Computed values

## SmAuIn [P-62m]
DFT-r2SCAN results
real part of the dielectric function at 633 nm: 2.9
imaginary part of the dielectric constant at a wavelength of 633 nm: 22

## damiaoite (PtIn2)
DFT-r2SCAN results
crystallographic density Dx: 10.70 g cm⁻³
average nearest-neighbor distance ⟨dNN⟩: 2.777 Å
a-axis length: 6.413 Å
average bond length from Pt to its 8 closest atoms: 2.777 Å
observed: density 10.94 g/cm³ (damiaoite), a = 6.36 Å (CaF2 type)